At the DFT-HSE06 level, Sr2P2Se6 (P21/c) shows a volume of the unit cell of 550.8 Å³, a number of atoms in the cell of 20 and a volume per atom of 27.54 Å³.